Simulation summary

## RhZn3 (Fm-3m)
the learned potential PET-MAD, at its own relaxed structure and not DFT's results
MLIP-relaxed volume: 13.50 Å³/atom
ML-potential energy of formation for structures optimised with the same potential: -0.309 eV/atom
formation energy with respect to competing phases, with relaxations and energies from the same ML interatomic potential: 91 meV atom⁻¹

## FeSi4 (R-3m)
the learned potential PET-OMATPES, at its own relaxed structure and not DFT's results
MLIP-relaxed volume: 14.35 Å³/atom
ML-potential energy of formation for structures optimised with the same potential: 0.056 eV/atom
formation energy with respect to competing phases, with relaxations and energies from the same ML interatomic potential: 213 meV atom⁻¹